Computed values

When ZnMnLa6N2 [I4/mmm] is calculated with DFT (PBEsol), the unit-cell volume (Z = 2) is 463.5 Å³.
We ran DFT (PBE) on LuInO3 [R32] and found that its unit-cell volume (hexagonal axes, Z = 6) is 411.9 Å³.
We ran r2SCAN meta-GGA on PtSbS [Pca21] and found that its unit-cell volume (Z = 4) is 250.7 Å³.
We ran DFT (PBE) on titanium orthosilicate [F-43m] and found that its unit-cell volume (Z = 4) is 502.3 Å³.
We ran HSE06 hybrid DFT on TaCoGe [P63mc] and found that its unit-cell volume is 85.18 Å³ and its number of atoms in the cell is 6.
When BaMnFeP2 [I-4m2] is calculated with r2SCAN meta-GGA (remark: doubtful: the cells may be in different spin or electronic states, so their differences needn't come from the stated change), the unit-cell volume is 201.6 Å³, the number of atoms in the cell is 10 and the volume per atom is 20.16 Å³.
We ran r2SCAN+rVV10 on C7H4BrNO3 [P21/c] and found that its unit-cell volume (64 atoms) is 721.3 Å³.
When Ni2RuSi6 [I4/mmm] is calculated with RPBE, the unit-cell volume is 254.9 Å³ and the number of formula units Z is 2.
When Ni3IrGeSi3 [Pm] is calculated with r2SCAN meta-GGA, the unit-cell volume is 103.5 Å³ and the number of formula units Z is 1.
We ran r2SCAN meta-GGA on GaCu2Ge [P21/m] and found that its unit-cell volume (80 atoms) is 1243 Å³.
We ran HSE06 hybrid DFT on Sn2SiGeO8 [I-4m2] and found that its unit-cell volume is 262.7 Å³ and its number of formula units Z is 2.
We ran r2SCAN meta-GGA on CoLa2O2S2 [P42/nmc] and found that its unit-cell volume (14 atoms) is 263.8 Å³ and its volume per atom is 18.84 Å³.